Calculations on monoclinic LaC2IO6 (C2/c, no. 15) with r²SCAN yield an isochoric molar heat capacity at 50 K of 43 J/(mol K), an isochoric molar heat capacity at 100 K of 95 J/(mol K), an isochoric molar heat capacity at 200 K of 138 J/(mol K), an isochoric molar heat capacity at 298 K of 164 J/(mol K), an isochoric molar heat capacity at 600 K of 209 J/(mol K) and an isochoric molar heat capacity at 1000 K of 231 J/(mol K).